Fe₂NiIr (I4/mmm) / r2SCAN meta-GGA / Fe-site μ_spin magnitude (incl. SOC) 3.12 μ_B
WCoNi2 (I-4m2) / r2SCAN meta-GGA / average volume per atom 11.6 Å^3/atom
CsRbHCl (R3m) / r2SCAN meta-GGA / average volume per atom 34.8 Å^3/atom
NaGdGe2O6 (C2/c) / r2SCAN meta-GGA / energy separation to the next valence band of the same spin 0.08 eV
Bi₂SbAsS₆Se₂ (P1), with the lattice vectors of In₂SbAsS₆Se₂ / TPSSh / computed minimum direct band gap 2.417 eV
InGaMoO₆ (P4₂nm) / r2SCAN meta-GGA / energy above the convex hull 91 meV atom⁻¹ / cohesive energy 5.05 eV/atom / ρ_calc 6.16 g/cc
Al2O3 (Pm) / r2SCAN meta-GGA / n(Al 3p) per atom summed over filled states 0.7 / DOS-weighted average of E − E_VBM over occupied Al 3p states -3.59 eV / n(O 2p) per atom summed over filled states 5.2 / DOS-weighted average of E − E_VBM over occupied O 2p states -2.60 eV
ordered Hg₀.₅Zn₀.₅S (I4̄2d) / r²SCAN+rVV10 / bulk modulus K 71 GPa
La3NpO4Cl4 (P4mm) / r²SCAN+U / average volume per atom 19.4 Å^3/atom
C₂₀H₂₈MnNa₂O₂₆ (C2/m) / r²SCAN+U+rVV10 / elastic stiffness constant C44 10.5 GPa / elastic stiffness constant C55 9.0 GPa / elastic stiffness constant C66 1.8 GPa / elastic stiffness constant C15 -2.9 GPa / elastic stiffness constant C25 -8.7 GPa / elastic stiffness constant C35 8.4 GPa
SrRhO₂ (Cmcm) / r2SCAN meta-GGA / ε′(633 nm) 2.6 / imaginary permittivity ε″ at 633 nm 1.0
K₂ZrS₄ (Pbca) / r²SCAN+rVV10 / conduction-band effective mass along b 5.0 m_e / a-axis electron effective mass 5.3 m_e / me* along c 15 m_e
TlUCl4 (C2/c) / r²SCAN+U / energy separation between the spin-up and spin-down valence band maxima 1.97 eV / onset of opposite-spin states above the bottom of the conduction band 1.12 eV
KErO₂ (R3̄m), Cl incorporated on the O sublattice (Cl_O), defect formation energy minimized over growth conditions / r²SCAN with HSE06 band edges (remark: further charges may be stable) / formation energy E_f of the defect with charge 0 for a Fermi level at the top of the valence band 4.54 eV
SrVF₆ (R3̄m) / SevenNet-l3i5+D3(BJ) (machine-learned potential) / lowest q = 0 optical phonon frequency ν_opt (minus sign if imaginary) -30.77 cm^-1
Sr₂Rh₂Ga₃ (C2/m) / r2SCAN meta-GGA / elastic stiffness constant C46 3.7 GPa